Simulation summary

With PBEsol, we obtain for Co4AgTi5 (P4/mmm, tetragonal) a lowest zone-center optical phonon frequency (negative if imaginary) of 53.64 cm^-1.